| Formula | Symmetry | Method | Result |
|---|---|---|---|
| ordered Mg₀.₂₅Cd₀.₇₅F₂ | Immm, orthorhombic | r²SCAN | cell volume V 338.2 Å³; number of atoms in the cell 24 |
| B1 La1 Mg1 N1 | P4/nmm, tetragonal | PET-OMat-S (machine-learned potential) | cell volume V 126.9 Å³; number of formula units Z 2 |
| Ge1 O4 Sn1 | P6₃mc, hexagonal | PET-MAD-S 1.6 (machine-learned potential) | cell volume V 291.8 Å³; number of formula units Z 2 |
| Mn2 Ni3 Si1 | P6₃/mmc, hexagonal | r²SCAN | cell volume V (12 atoms) 143.0 Å³; volume per atom 11.92 Å³ |
| Ir1 Os2 Sc2 W3 | P4/mmm, tetragonal | r²SCAN | cell volume V (8 atoms) 127.8 Å³ |
| berndtite (tin(IV) sulfide) | P3̄m1, trigonal | MACE-MPA-0+D3(BJ) (machine-learned potential) | cell volume V (Z = 1) 66.59 Å³; volume per atom 22.20 Å³ |
| Al3 Hf1 Ni4 | P4/mmm, tetragonal | PET-OMat-S (machine-learned potential) | cell volume V 104.9 Å³; number of formula units Z 1; volume per atom 13.12 Å³ |
| F1 Fe2 O2 | C2/c, monoclinic | r2SCAN+rVV10 | cell volume V 210.6 Å³; number of atoms in the cell 20; volume per atom 10.53 Å³ |